Simulation summary

Calculations on hcp Ag (P63/mmc) with r2SCAN meta-GGA yield an electron-phonon coupling strength of 0.15, a partial λ of the lowest three phonon branches relative to λ<sub>tot</sub> of 49 %, a critical temperature for superconductivity of 0.00 K, a T<sub>c</sub> (anisotropic) of 0.00 K, an electronic heat capacity coefficient renormalised by electron-phonon coupling of 0.72 mJ/(K² mol of formula units) and a total density of states at E<sub>F</sub> (spin up + spin down) of 0.26 per eV per atom. When Ag (Fm-3m) is measured, the electron–phonon coupling constant is 0.11 (tunnelling) and the Sommerfeld coefficient is 0.644 mJ/(mol K²) (low-temperature heat capacity).